LiBr·H2O [P2] by r²SCAN+D4 => magnetic moment 0.00 μB per formula unit
Ti2Nb2S5 [R3m] by r²SCAN+D4 => net magnetic moment 0.00 μB per formula unit
SrHfFe4Ge4 [C2/m] by SCAN (remark: another spin order may be lower) => magnetic moment 8.77 μB per formula unit
TiNbO$_4$ [I-4m2, tetragonal] by MS2 => net moment 0.75 μB/formula unit
Zn$_{35}$Pd$_2$O$_{39}$ [P3, trigonal] by DFT-HSE06 => magnetic moment per formula unit 0.00 μB
CaMn7O12 [Im-3] by r²SCAN+U => total spin moment 27.0 μB/formula unit
CoPtP [Pmn2$_1$, orthorhombic] by DFT-r2SCAN => magnetic moment 0.00 μB per formula unit
BaMg$_2$Ga$_2$N$_4$ [Cm, monoclinic] by DFT-HSE06 => total spin moment 0.00 μB/formula unit
monoclinic Cr3Se4 [C2/m] by DFT-r2SCAN => net moment per formula unit 10.00 μB
CaSb2O4 [C2/m] by DFT-r2SCAN => total magnetic moment per formula unit 0.00 μ_B
PbSe3 [I4/mcm] by r²SCAN+rVV10 => total magnetic moment 0.00 μB per formula unit
Y10Bi3Te3 [P-62m] by r²SCAN+rVV10 => magnetic moment 0.00 μB per formula unit
CsTlF$_2$ [R-3m, rhombohedral] by r²SCAN+rVV10 => net magnetic moment 0.00 μB per formula unit
BaMgO$_2$ [P3$_1$21, trigonal] by HSEsol => total magnetic moment per formula unit 0.00 μB
TiRhCoCu [Pmmm] by DFT-PBEsol => magnetic moment per formula unit 0.61 μB
YMg7 [P-43m] by DFT-r2SCAN => net magnetic moment 0.00 μB/formula unit
Cu$_2$MnHfS$_4$ [I-42m, tetragonal] by vdW-DF-C09 => total magnetic moment 0.00 μB per formula unit
Ag$_2$SiO$_3$(O$_2$) [P2$_1$, monoclinic] by DFT-r2SCAN => magnetic moment per formula unit 0.00 μB
Li$_3$RhAl$_2$ [Amm2, orthorhombic] by DFT-r2SCAN => total magnetic moment 0.00 μB/formula unit
Mn2VS6 [C2/m] by r²SCAN+rVV10 => magnetic moment per formula unit 0.00 μB
Ag$_2$CuGaS$_4$ [I-42m, tetragonal] by DFT-r2SCAN => magnetic moment 0.00 μB per formula unit
Cs2RhClBr5 [I4mm] by DFT-HSE06 (remark: another spin order may be lower) => total spin moment 1.00 μB/formula unit
BaPo(BO$_3$)$_2$ [R-3, rhombohedral] by DFT-r2SCAN => net moment 0.00 μB/formula unit
Li2Mn2PAs [P4mm] by DFT-PBEsol => total spin moment 0.00 μB per formula unit
AuCr$_3$O$_8$ [C2/m, monoclinic] by r²SCAN+U => M$_{tot}$ 0.00 μB per formula unit
Zr$_8$Os$_{13}$Si$_3$ [P-3m1, trigonal] by DFT-r2SCAN (remark: the magnetic order is undecided) => total magnetic moment per formula unit 3.39 μ_B
Pt$_3$VO$_8$ [C2/m, monoclinic] by DFT-r2SCAN => magnetic moment per formula unit 0.00 μB
HfNi$_3$ [I4/mmm, tetragonal] by DFT-r2SCAN => magnetic moment 0.00 μB per formula unit
HfW$_3$Cl$_{10}$ [C2/m, monoclinic] by r²SCAN+rVV10 => total magnetic moment 0.00 μB/formula unit
Fe$_{14}$ZnGa [Cmmm, orthorhombic] by DFT-r2SCAN => magnetic moment per formula unit 36.37 μB
Y$_3$AlN [Pm-3m, cubic] by r²SCAN+rVV10 => total magnetic moment 0.00 μB/formula unit
V5GaAl2 [Pmm2] by DFT-PBE => total spin moment per formula unit 0.00 μB